When the magnesium tin phosphide MgSnP2 (space group I-42d, no. 122) is calculated with r2SCAN, the Raman shift Δν̃ of the most intense peak is 296 cm^-1, the Raman peak area percent (strongest line) is 42, the Raman scattering efficiency S of the strongest mode is 2200 ×10⁻⁹ per cm per sr, the total Raman efficiency S_tot is 5200 ×10⁻⁹ per cm per sr and the ⟨ε∞⟩ is 8.13.